Simulation summary

* orthorhombic Gd3NSe3 in Pnma: r2SCAN electrons per atom (filled shells, Gd 5d) 1.5, band centre from the valence band top (filled shells, Gd 5d) -2.28 eV, electrons per atom (filled shells, Gd 4f) 7.1, band centre from the valence band top (filled shells, Gd 4f) -4.28 eV, electrons per atom (filled shells, N 2p) 4.0, band centre from the valence band top (filled shells, N 2p) -1.63 eV